Calculated properties

With r2SCAN+D3(BJ)-ATM, we obtain for WPd2Ag (110) (P4/mmm, No. 123) (7.9 Å slab) a surface formation energy of 2.15 J m⁻². With DFT-r2SCAN, we obtain for the (110) surface of Ba2SnS4 (P21/c) a surface formation energy of 0.29 J m⁻². Calculations on CdZn3Se4 (30-1) (P21, No. 4) with r2SCAN+rVV10 yield a surface formation energy of 0.48 J m⁻². Calculations on NaCl-type SnSe (110) with DFT-r2SCAN (remark: perhaps lowered by a distortion) yield a surface formation energy of 0.17 J m⁻². Calculations on AgHgBr3 (190) (Cmc21, No. 36) with r2SCAN+D4 yield a surface formation energy of 0.18 J m⁻². Calculations on the (001) surface of HfGeBr4Cl2 (P1) with DFT-r2SCAN yield a surface formation energy of 0.02 J m⁻². With r2SCAN+rVV10, we obtain for Tl2PdAs4Se8 (001) (P-1, No. 2) a surface formation energy of 0.18 J m⁻². Calculations on Pd5Sn (110) (Cmme, No. 67) with RPBE yield a surface formation energy of 0.97 J m⁻². Calculations on C16H36Ag2N4O5 (001) (C2, No. 5) (terminated by H over H, CH, CH (out of CH2) and H) with r2SCAN+rVV10 yield a surface formation energy of 0.09 J m⁻². With DFT-r2SCAN, we obtain for alpha-V3S (110) a surface formation energy of 1.75 J m⁻². With r2SCAN+U, we obtain for TiNb3O6 (10-11) (R-3, No. 148) (terminated by O over O and Nb) a surface formation energy of 0.93 J m⁻². Calculations on Pd5Tl3 (11-20) (P-3m1, No. 164) with DFT-r2SCAN yield a surface formation energy of 0.79 J m⁻². Calculations on NbAs (105) (I41md, No. 109) with r2SCAN+rVV10 yield a surface formation energy of 2.27 J m⁻². Calculations on MoP (30-31) (P-6m2, No. 187) with DFT-r2SCAN yield a surface formation energy of 2.29 J m⁻². With DFT-r2SCAN, we obtain for Cr2As (100) (P4/nmm, No. 129) (terminated by Cr2As over Cr2As) a surface formation energy of 1.11 J m⁻². With SevenNet-0 (machine-learned potential), we obtain for the (001) surface of Na4UO5 (I4/m) (9.2 Å film) a surface formation energy of 0.40 J m⁻².